DFT results

Calculations on L12 TaCo3 [Pm-3m] (+1.5% biaxial strain in the (001) plane, other dimensions held) with EAM (force field) yield a softest optical mode frequency at q = 0 (negative if unstable) of 150.0 cm⁻¹.
With HSE06+SOC, we obtain for mobile holes (h⁺) in anti-Ruddlesden-Popper Na4OI2 a Seebeck coefficient S at room temperature and doping concentration 1e+18 cm⁻³ of 675 μV/K, a Seebeck coefficient S at room temperature and doping concentration 1e+19 cm⁻³ of 478 μV/K, a Seebeck coefficient S at room temperature and doping concentration 1e+20 cm⁻³ of 289 μV/K and a Seebeck coefficient S at room temperature and doping concentration 1e+21 cm⁻³ of 136 μV/K.